{"formula": "PtNi2Cu3", "sg": "#187", "xc": "LDA", "minimum optical phonon frequency ω_min at the Γ point (imaginary modes negative) [cm-1]": 56.98}